Rb3Cr(OH)6 in R-3c by r2SCAN+U (remark: has imaginary modes; without LO-TO splitting) → top optical phonon 3787 cm-1
rhombohedral Nb2W5 in R-3m, rhombohedral by HSE06 hybrid DFT (remark: doubtful: differences from other cells or methods may come from unequal k-meshes, smearings or other settings; without LO-TO splitting) → top optical phonon 250 cm-1